Be₂Ru₂Sm (I4/mmm) by r2SCAN (remark: 4f moments left out; the magnetic order is undecided) => largest atomic moment 0.20 μB, magnetisation 0.06 T, size of the spin polarisation at Fermi level 30 %, lead of parallel spins over the best other order 1 meV per magnetic atom
Ag (Fm-3m), +1.5% biaxial strain in the (001) plane, other dimensions held by WC => calculated band gap 0.00 eV [lab value: unstrained Ag (Fm-3m): band gap = 0 eV (a metal, no gap)]